Computed values

Ga3AlP3Sb in Amm2; GFN1-xTB (tight binding); volume of the unit cell (16 atoms) 374.7 Å³; volume per atom 23.42 Å³
V3Mo2Ru in No. 123; r2SCAN; volume of the unit cell 83.94 Å³; number of atoms in the cell 6
MoGeO4 in No. 113; r2SCAN; volume of the unit cell (12 atoms) 125.0 Å³
WTiSi3C5 in No. 156; r2SCAN; volume of the unit cell (10 atoms) 114.2 Å³
ordered Ge0.75Si0.25 in No. 160; r2SCAN; volume of the unit cell (hexagonal axes, 12 atoms) 265.6 Å³; volume per atom 22.13 Å³
Y6FeBi2 in No. 189; PBEsol; volume of the unit cell 241.4 Å³; number of formula units Z 1
VO4 in No. 15; rVV10; volume of the unit cell (40 atoms) 468.7 Å³
La2PtAu in No. 38; PET-MAD-S 1.6 (machine-learned potential); volume of the unit cell 210.3 Å³; number of atoms in the cell 8; volume per atom 26.29 Å³
Y3Ru2Au in No. 123; PET-OMat-S (machine-learned potential); volume of the unit cell 125.3 Å³; number of formula units Z 1; volume per atom 20.88 Å³
NbCoSi in No. 62; r2SCAN; volume of the unit cell 158.2 Å³; number of formula units Z 4
Ge in P63/mmc; LDA; volume of the unit cell 72.14 Å³; number of atoms in the cell 4
InAs2O6 in No. 173; HSE06; volume of the unit cell 532.8 Å³; number of atoms in the cell 36